{"formula": "CrIr5", "sg": "Cmmm", "case": "up-up-down spin configuration", "xc": "WC", "remark": "doubtful: it includes the strain energy of another functional's geometry", "total energy with respect to the solution started from parallel spins [meV per Cr atom]": 64.12}